Formula & Symmetry & System & Functional & Result & experiment \\
\hline
WBa2O3F4 & Cc, No. 9 & gap: G0W0 & the Bethe-Salpeter equation (on r²SCAN's bands) & BSE-calculated electron–hole binding energy of the lowest-lying spin-singlet exciton 1.966 eV; energy separation from S1 to the first bright excitonic state 756 meV; E(first non-dark singlet) − E(S1) 110 meV; total oscillator strength density of the lowest-lying bright exciton 0.27 per nm³; oscillator strength of the first bright exciton along its strongest polarization direction 0.8 per nm³; singlet–triplet energy gap ΔEST 351.1 meV & - \\
RbAuSe & Cmcm & - & the Bethe-Salpeter equation (on r²SCAN's bands) & BSE-calculated electron–hole binding energy of the lowest-lying spin-singlet exciton 0.399 eV; energy separation from S1 to the first bright excitonic state 216 meV & - \\
ordered Sr0.5Ca0.5O & R-3m, No. 166 & - & the Bethe-Salpeter equation (on r²SCAN's bands) & BSE-calculated electron–hole binding energy of the lowest-lying spin-singlet exciton 0.542 eV; energy separation from S1 to the first bright excitonic state 0.000 meV; total oscillator strength density of the lowest-lying bright exciton 0.87 per nm³; oscillator strength of the first bright exciton along its strongest polarization direction 1.3 per nm³; singlet–triplet energy gap ΔEST 56.6 meV & - \\
wurtzite BeO & P63mc & gap: HSE06 & the Bethe-Salpeter equation (on r²SCAN's bands) & BSE-calculated electron–hole binding energy of the lowest-lying spin-singlet exciton 0.741 eV; energy separation from S1 to the first bright excitonic state 0.000 meV; total oscillator strength density of the lowest-lying bright exciton 6.74 per nm³; oscillator strength of the first bright exciton along its strongest polarization direction 20.2 per nm³ & exciton binding energy = 175 meV (wurtzite) \\
Na3YI6 & R3 & - & the Bethe-Salpeter equation (on r²SCAN's bands) & BSE-calculated electron–hole binding energy of the lowest-lying spin-singlet exciton 1.203 eV; energy separation from S1 to the first bright excitonic state 63 meV; total oscillator strength density of the lowest-lying bright exciton 0.13 per nm³; oscillator strength of the first bright exciton along its strongest polarization direction 0.4 per nm³; singlet–triplet energy gap ΔEST 155.8 meV & - \\
TaBiOF6 & Pnma, No. 62 & gap: HSE06 & the Bethe-Salpeter equation (on r²SCAN's bands) & BSE-calculated electron–hole binding energy of the lowest-lying spin-singlet exciton 1.944 eV; energy separation from S1 to the first bright excitonic state 0.000 meV; E(first non-dark singlet) − E(S1) 0.000 meV; total oscillator strength density of the lowest-lying bright exciton 2.14 per nm³; oscillator strength of the first bright exciton along its strongest polarization direction 6.4 per nm³; singlet–triplet energy gap ΔEST 188.4 meV & - \\
auric oxide (Au2O3) & Fdd2, No. 43 & gap: G0W0 & the Bethe-Salpeter equation (on r²SCAN's bands) & BSE-calculated electron–hole binding energy of the lowest-lying spin-singlet exciton 0.410 eV; E(first non-dark singlet) − E(S1) 0.000 meV; singlet–triplet energy gap ΔEST 201.7 meV & - \\
fergusonite lutetium niobate & - & gap: G0W0 & the Bethe-Salpeter equation (on r²SCAN's bands) & BSE-calculated electron–hole binding energy of the lowest-lying spin-singlet exciton 1.007 eV; energy separation from S1 to the first bright excitonic state 480 meV; total oscillator strength density of the lowest-lying bright exciton 0.22 per nm³; oscillator strength of the first bright exciton along its strongest polarization direction 0.7 per nm³; singlet–triplet energy gap ΔEST 134.1 meV & - \\
scandium tribromide (ScBr3) & P-31m, No. 162 & - & the Bethe-Salpeter equation (on r²SCAN's bands) & BSE-calculated electron–hole binding energy of the lowest-lying spin-singlet exciton 1.081 eV; energy separation from S1 to the first bright excitonic state 154 meV; total oscillator strength density of the lowest-lying bright exciton 3.98 per nm³; singlet–triplet energy gap ΔEST 32.2 meV & - \\
Sn2GaRbO6 & C2/m, No. 12 & - & the Bethe-Salpeter equation (on r²SCAN's bands) & BSE-calculated electron–hole binding energy of the lowest-lying spin-singlet exciton 0.426 eV; energy separation from S1 to the first bright excitonic state 75 meV; E(first non-dark singlet) − E(S1) 75 meV & - \\
NbCsO2F2 & P4/mmm, No. 123 & gap: G0W0 & the Bethe-Salpeter equation (on r²SCAN's bands) & BSE-calculated electron–hole binding energy of the lowest-lying spin-singlet exciton 0.563 eV; energy separation from S1 to the first bright excitonic state 0.000 meV; total oscillator strength density of the lowest-lying bright exciton 1.98 per nm³; oscillator strength of the first bright exciton along its strongest polarization direction 3.0 per nm³; singlet–triplet energy gap ΔEST 45.0 meV & - \\
sodium hexafluoroantimonate(V) (NaSbF6) & R-3, No. 148 & - & the Bethe-Salpeter equation (on r²SCAN's bands) & BSE-calculated electron–hole binding energy of the lowest-lying spin-singlet exciton 3.735 eV; energy separation from S1 to the first bright excitonic state 922 meV; total oscillator strength density of the lowest-lying bright exciton 0.92 per nm³; oscillator strength of the first bright exciton along its strongest polarization direction 2.7 per nm³; singlet–triplet energy gap ΔEST 391.1 meV & - \\
nitratine (sodium nitrate) & - & - & the Bethe-Salpeter equation (on r²SCAN's bands) & BSE-calculated electron–hole binding energy of the lowest-lying spin-singlet exciton 4.570 eV; energy separation from S1 to the first bright excitonic state 3122 meV; singlet–triplet energy gap ΔEST 429.9 meV & - \\
CdSr2Br2Cl4 & C2, No. 5 & - & the Bethe-Salpeter equation (on r²SCAN's bands) & BSE-calculated electron–hole binding energy of the lowest-lying spin-singlet exciton 0.469 eV & - \\
MgTe2O5 & P42/nbc, No. 133 & - & the Bethe-Salpeter equation (on r²SCAN's bands) & BSE-calculated electron–hole binding energy of the lowest-lying spin-singlet exciton 0.557 eV & - \\
Mg2NF & I41/amd & - & the Bethe-Salpeter equation (on r²SCAN's bands) & BSE-calculated electron–hole binding energy of the lowest-lying spin-singlet exciton 0.372 eV; energy separation from S1 to the first bright excitonic state 0.000 meV; total oscillator strength density of the lowest-lying bright exciton 0.67 per nm³; oscillator strength of the first bright exciton along its strongest polarization direction 2.0 per nm³; singlet–triplet energy gap ΔEST 51.5 meV & - \\
Na2LiBe2F7 & P-421m & gap: G0W0 & the Bethe-Salpeter equation (on r²SCAN's bands) & BSE-calculated electron–hole binding energy of the lowest-lying spin-singlet exciton 2.295 eV; energy separation from S1 to the first bright excitonic state 65 meV; E(first non-dark singlet) − E(S1) 65 meV; total oscillator strength density of the lowest-lying bright exciton 0.30 per nm³; oscillator strength of the first bright exciton along its strongest polarization direction 0.4 per nm³; singlet–triplet energy gap ΔEST 234.8 meV & - \\
MoAcBO6 & P21, No. 4 & gap: HSE06 & the Bethe-Salpeter equation (on r²SCAN's bands) & BSE-calculated electron–hole binding energy of the lowest-lying spin-singlet exciton 2.100 eV; singlet–triplet energy gap ΔEST 485.1 meV & - \\
trisodium dithiophosphate (Na3PO2S2) & Fmm2, No. 42 & gap: G0W0 & the Bethe-Salpeter equation (on r²SCAN's bands) & BSE-calculated electron–hole binding energy of the lowest-lying spin-singlet exciton 1.539 eV; energy separation from S1 to the first bright excitonic state 0.000 meV; total oscillator strength density of the lowest-lying bright exciton 0.27 per nm³; oscillator strength of the first bright exciton along its strongest polarization direction 0.8 per nm³; singlet–triplet energy gap ΔEST 534.2 meV & - \\
NaPdPCl6 & P1 & - & the Bethe-Salpeter equation (on r²SCAN's bands) & BSE-calculated electron–hole binding energy of the lowest-lying spin-singlet exciton 2.092 eV; energy separation from S1 to the first bright excitonic state 1186 meV; E(first non-dark singlet) − E(S1) 284 meV; total oscillator strength density of the lowest-lying bright exciton 0.10 per nm³; oscillator strength of the first bright exciton along its strongest polarization direction 0.3 per nm³; singlet–triplet energy gap ΔEST 516.2 meV & - \\
lead scandium niobate (Pb2ScNbO6) & R3m, No. 160 & - & the Bethe-Salpeter equation (on r²SCAN's bands) & BSE-calculated electron–hole binding energy of the lowest-lying spin-singlet exciton 0.276 eV & - \\
HBO2 & P212121 & gap: G0W0 & the Bethe-Salpeter equation (on r²SCAN's bands) & BSE-calculated electron–hole binding energy of the lowest-lying spin-singlet exciton 0.941 eV; energy separation from S1 to the first bright excitonic state 370 meV; E(first non-dark singlet) − E(S1) 370 meV; total oscillator strength density of the lowest-lying bright exciton 1.05 per nm³; oscillator strength of the first bright exciton along its strongest polarization direction 3.1 per nm³; singlet–triplet energy gap ΔEST 140.4 meV & - \\
Cs6OSe2 & Fm-3m, No. 225 & - & the Bethe-Salpeter equation (on r²SCAN's bands) & BSE-calculated electron–hole binding energy of the lowest-lying spin-singlet exciton 0.251 eV; energy separation from S1 to the first bright excitonic state 215 meV; singlet–triplet energy gap ΔEST 2.9 meV & - \\
Na2W2O7 & P-1 & gap: G0W0 & the Bethe-Salpeter equation (on r²SCAN's bands) & BSE-calculated electron–hole binding energy of the lowest-lying spin-singlet exciton 1.678 eV; energy separation from S1 to the first bright excitonic state 211 meV; E(first non-dark singlet) − E(S1) 0.000 meV; total oscillator strength density of the lowest-lying bright exciton 0.31 per nm³; oscillator strength of the first bright exciton along its strongest polarization direction 0.9 per nm³; singlet–triplet energy gap ΔEST 512.6 meV & - \\
Cs2(N3)Cl & I4/mmm & gap: HSE06 & the Bethe-Salpeter equation (on r²SCAN's bands) & BSE-calculated electron–hole binding energy of the lowest-lying spin-singlet exciton 3.137 eV; energy separation from S1 to the first bright excitonic state 2488 meV; singlet–triplet energy gap ΔEST 1076.9 meV & - \\
K2MgH4 & I4/mmm & - & the Bethe-Salpeter equation (on r²SCAN's bands) & BSE-calculated electron–hole binding energy of the lowest-lying spin-singlet exciton 0.846 eV; E(first non-dark singlet) − E(S1) 106 meV; singlet–triplet energy gap ΔEST 364.8 meV & - \\
MoSBr & F-43m, No. 216 & gap: HSE06 & the Bethe-Salpeter equation (on r²SCAN's bands) & BSE-calculated electron–hole binding energy of the lowest-lying spin-singlet exciton 0.300 eV; singlet–triplet energy gap ΔEST 85.4 meV & - \\
CsSnF3 & Cmcm & - & the Bethe-Salpeter equation (on r²SCAN's bands) & BSE-calculated electron–hole binding energy of the lowest-lying spin-singlet exciton 1.077 eV; energy separation from S1 to the first bright excitonic state 0.000 meV; E(first non-dark singlet) − E(S1) 0.000 meV; total oscillator strength density of the lowest-lying bright exciton 2.80 per nm³; oscillator strength of the first bright exciton along its strongest polarization direction 8.4 per nm³; singlet–triplet energy gap ΔEST 688.8 meV & - \\
OsMg2H6 & Fm-3m, No. 225 & - & the Bethe-Salpeter equation (on r²SCAN's bands) & BSE-calculated electron–hole binding energy of the lowest-lying spin-singlet exciton 0.623 eV & - \\
AlKHF3 & Pmmm, No. 47 & - & the Bethe-Salpeter equation (on r²SCAN's bands) & BSE-calculated electron–hole binding energy of the lowest-lying spin-singlet exciton 1.984 eV; energy separation from S1 to the first bright excitonic state 0.000 meV; total oscillator strength density of the lowest-lying bright exciton 6.48 per nm³; oscillator strength of the first bright exciton along its strongest polarization direction 19.4 per nm³; singlet–triplet energy gap ΔEST 1278.3 meV & - \\
PbCs2F6 & P63mc, No. 186 & gap: HSE06 & the Bethe-Salpeter equation (on r²SCAN's bands) & BSE-calculated electron–hole binding energy of the lowest-lying spin-singlet exciton 2.823 eV; energy separation from S1 to the first bright excitonic state 489 meV; total oscillator strength density of the lowest-lying bright exciton 0.45 per nm³; oscillator strength of the first bright exciton along its strongest polarization direction 1.3 per nm³; singlet–triplet energy gap ΔEST 689.7 meV & - \\
tantalum dioxybromide (TaO2Br) & Cmcm, No. 63 & - & the Bethe-Salpeter equation (on r²SCAN's bands) & BSE-calculated electron–hole binding energy of the lowest-lying spin-singlet exciton 0.274 eV & - \\